formula, symmetry, method, result, measured
cadmium(II) chloride, R3̄m, r²SCAN+rVV10, shear modulus 11.7 GPa; Young's modulus 30.1 GPa; Poisson ratio 0.29; density 4.11 g/cm³; hydrostatic bulk modulus 20.9 GPa; universal anisotropy index 1.6, density 4.047 g/cm³ (C19)
LaCu₂O₄, C2/c, r²SCAN+U, shear modulus 52 GPa; Young's modulus 141 GPa, -
Ba₂CaIn₂As₄, C2/m, r²SCAN+rVV10, shear modulus 24.8 GPa; Young's modulus 62.7 GPa; Poisson ratio 0.26; density 5.43 g/cm³; hydrostatic bulk modulus 43.5 GPa; universal anisotropy index 0.31, -
Sr₂(NO₃)(OH)₃, P6̄2m, r2SCAN, shear modulus 20.9 GPa; Young's modulus 56.3 GPa; Poisson ratio 0.35; density 3.57 g/cm³; hydrostatic bulk modulus 60.8 GPa; universal anisotropy index 1.0, -
MgZnCl4, I41cd, r2SCAN, shear modulus 4 GPa; Young's modulus 10 GPa, -
In6TeO12, R-3, r2SCAN, shear modulus 65.8 GPa; Young's modulus 175 GPa; Poisson ratio 0.33; density 7.16 g/cm³; hydrostatic bulk modulus 171 GPa; universal anisotropy index 0.60, -
KNbOCl₄, C2, r²SCAN+rVV10, shear modulus 14.5 GPa; Young's modulus 35.0 GPa; Poisson ratio 0.21; density 2.91 g/cm³; hydrostatic bulk modulus 17.4 GPa; universal anisotropy index 1.1, -
Ti₃As, P4₂/n, r2SCAN, shear modulus 73.8 GPa; Young's modulus 188 GPa; Poisson ratio 0.27; density 5.53 g/cm³; hydrostatic bulk modulus 139 GPa; universal anisotropy index 0.01, -